Calculated properties

Compound & Space group & Functional & Remark & Result \\
\hline
Ga7AlP3As5 & Cm, no. 8 & MACE-MPA-0 (machine-learned potential) & - & unit cell volume 720.5 Å³; number of formula units Z 2 \\
RaBa & Pm-3m, no. 221 & r²SCAN & - & unit cell volume 137.1 Å³; number of formula units Z 1 \\
MnFePdNi & Pmm2, no. 25 & GGA-PBEsol & - & unit cell volume (4 atoms) 50.12 Å³ \\
ZrNiZn & P-62m, no. 189 & r²SCAN & - & unit cell volume 138.6 Å³; number of atoms in the cell 9; volume per atom 15.40 Å³ \\
Ga2SbCl & R-3m & GGA-PBEsol & - & unit cell volume (hexagonal axes, Z = 3) 288.5 Å³ \\
Ba2Sr(O2)3 & I4/mmm, no. 139 & r2SCAN+rVV10 & - & unit cell volume 279.7 Å³; number of atoms in the cell 18 \\
SrCa6Pb & P4/mmm, no. 123 & GGA-PBEsol & - & unit cell volume (8 atoms) 297.3 Å³ \\
TiO2 & P6422 & GGA-PBEsol & - & unit cell volume (Z = 3) 176.9 Å³; volume per atom 19.66 Å³ \\
CuIn3Sb2Te2 & P-4m2, no. 115 & r2SCANh & - & unit cell volume 260.4 Å³; number of formula units Z 1 \\
IrNi & R-3m & DFT-LDA & - & unit cell volume (hexagonal axes, Z = 3) 72.98 Å³; volume per atom 12.16 Å³ \\
AlLuO3 & P21/m, no. 11 & MACE-MPA-0+D3(BJ) (machine-learned potential) & - & unit cell volume 112.2 Å³; number of formula units Z 2 \\
NiSi2 & Fm-3m & GGA-PBEsol & - & unit cell volume 156.5 Å³; number of formula units Z 4; volume per atom 13.05 Å³ \\
Cs2HfF6 (cesium hexafluorohafnate) & P-3m1, no. 164 & AM05 & - & unit cell volume (Z = 1) 185.3 Å³ \\
D1a WNi4 & - & r²SCAN & - & unit cell volume (Z = 2) 113.5 Å³ \\
Tl2BaCaI6 & R3, no. 146 & r2SCAN+rVV10 & - & unit cell volume (hexagonal axes) 1396 Å³; number of formula units Z 3 \\
Ag2CdSnSe3S & Cm, no. 8 & r2SCAN+rVV10 & - & unit cell volume 426.2 Å³; number of formula units Z 2 \\
Rb2AuCl & Fm-3m, no. 225 & r²SCAN & - & unit cell volume (Z = 4) 528.8 Å³; volume per atom 33.05 Å³ \\
Pd7SnAs2 & I4/mmm, no. 139 & r²SCAN & - & unit cell volume (Z = 2) 328.8 Å³; volume per atom 16.44 Å³ \\
Ti2FeCu9 & P4/mmm, no. 123 & HSE & doubtful: it relaxed to a cell whose proportions differ from the given one's by over 8% & unit cell volume (Z = 1) 159.7 Å³; volume per atom 13.31 Å³ \\
TaW2Mo5 & P42/mmc & PET-OMat-S (machine-learned potential) & - & unit cell volume (Z = 2) 258.4 Å³ \\
Ca5Sb3 & P63/mcm & r²SCAN & - & unit cell volume 495.4 Å³; number of atoms in the cell 16; volume per atom 30.96 Å³ \\
Ga4TeSe3 & P3m1 & PBE+D3(BJ) & - & unit cell volume 206.9 Å³; number of formula units Z 1 \\
CaSc2NbO6 & R32, no. 155 & GGA-PBE & - & unit cell volume (hexagonal axes, Z = 3) 381.8 Å³ \\
ZrSi3 & P4/mmm, no. 123 & r²SCAN & - & unit cell volume 64.28 Å³; number of atoms in the cell 4 \\
NaMgRhH6 & F-43m, no. 216 & r²SCAN & - & unit cell volume (Z = 4) 313.9 Å³; volume per atom 8.721 Å³ \\
KScMo2O8 & P-3m1 & r²SCAN & - & unit cell volume 208.3 Å³; number of atoms in the cell 12 \\
Li3Al2GaS6 & Cm, no. 8 & HSE & - & unit cell volume 415.1 Å³; number of formula units Z 2 \\
Ca3AlSb3 & Pnma, no. 62 & r²SCAN & - & unit cell volume 830.8 Å³; number of formula units Z 4 \\
AlRhZrO5 & P-1 & r²SCAN & - & unit cell volume (Z = 4) 372.5 Å³; volume per atom 11.64 Å³ \\
TiTaRu4Al2 & R-3m, no. 166 & PET-OMAD-S (machine-learned potential) & - & unit cell volume (hexagonal axes) 335.7 Å³; number of formula units Z 3 \\
CoPt4Zn & P4/mmm & r²SCAN & - & unit cell volume (Z = 1) 85.53 Å³; volume per atom 14.26 Å³ \\
Mn2Co5Pt & P4mm, no. 99 & PET-OMat-S (machine-learned potential) & - & unit cell volume 97.21 Å³; number of formula units Z 1 \\